Calculated properties

Task: estimate the DFT (r2SCAN) result for RuCaSiSe$_5$ [Pca2$_1$, orthorhombic].
Answer: volume of the conventional unit cell (64 atoms) 1516 Å³

Task: estimate the PBE0 result for W$_3$Eu$_2$O$_{12}$ [C2/c, monoclinic].
Answer: conventional cell volume 958.8 Å³ and number of atoms in the cell 68

Task: estimate the DFT-LDA result for CsCl-type RbI [Pm$\bar{3}$m, cubic].
Answer: conventional cell volume (2 atoms) 77.73 Å³

Q: What does DFT (r2SCAN) give for BiLiSe [P2$_1$/m, monoclinic]?
A: The cell volume V (Z = 2) is 164.6 Å³.

Task: estimate the DFT (r2SCAN) result for TlAgS [Pnma].
Answer: unit cell volume (12 atoms) 291.8 Å³ and volume per atom 24.32 Å³

Task: estimate the DFT (PBEsol) result for L12 InPt$_3$ [Pm$\bar{3}$m, cubic].
Answer: volume of the unit cell 63.65 Å³, number of atoms in the cell 4 and volume per atom 15.91 Å³

Q: What does PET-OMat-S (machine-learned potential) give for Zr$_4$As$_5$P$_3$ [Pm, monoclinic]?
A: The unit cell volume is 221.4 Å³, the number of formula units Z is 1 and the volume per atom is 18.45 Å³.

Q: What does vdW-DF-cx give for SiGeO$_4$ [I$\bar{4}$, tetragonal]?
A: The cell volume is 170.6 Å³, the number of formula units Z is 2 and the volume per atom is 14.22 Å³.

Task: estimate the DFT (r2SCAN) result for SnRhZr [P$\bar{6}$2m, hexagonal].
Answer: cell volume V 171.2 Å³ and number of formula units Z 3

Task: estimate the DFT (PBEsol) result for Li$_2$TeF$_6$ [P312, trigonal].
Answer: unit cell volume 110.5 Å³ and number of formula units Z 1

Q: What does r2SCAN+rVV10 give for Y$_3$Sb$_2$Se [P$\bar{3}$m1, trigonal]?
A: The conventional cell volume (Z = 1) is 165.4 Å³.

Q: What does DFT (r2SCAN) give for Re$_2$Mo$_6$WC$_9$ [P$\bar{6}$2m, hexagonal]?
A: The volume of the conventional unit cell is 184.3 Å³ and the number of formula units Z is 1.